HfZrNiP in P2<sub>1</sub>/m by GGA-PBE -> unit cell volume (8 atoms) 132.3 Å³
CsPaOSe<sub>2</sub> in P2<sub>1</sub>/m by r2SCAN+rVV10 -> unit cell volume 318.1 Å³, number of atoms in the cell 10
Cs<sub>3</sub>HgI<sub>5</sub> in I4/mcm by GGA-PBE -> unit-cell volume (36 atoms) 1897 Å³, volume per atom 52.70 Å³
Zr<sub>4</sub>CN<sub>3</sub> in Cmmm by SevenNet-0 (machine-learned potential) -> conventional cell volume 200.2 Å³, number of atoms in the cell 16, volume per atom 12.51 Å³
NaGeP in R3m by GGA-PBEsol -> unit cell volume (hexagonal axes, Z = 3) 193.0 Å³
PbZrSe3 in Amm2 by MACE-MPA-0 (machine-learned potential) -> cell volume V 306.3 Å³, number of atoms in the cell 10, volume per atom 30.63 Å³
Hf<sub>2</sub>Fe<sub>2</sub>Ir<sub>2</sub>InGa in P-4m2 by PET-OMat-S (machine-learned potential) -> cell volume V 248.9 Å³, number of formula units Z 2, volume per atom 15.56 Å³
strontium dioxide (SrO<sub>2</sub>) in I4/mmm by rev-vdW-DF2 -> conventional cell volume (6 atoms) 83.82 Å³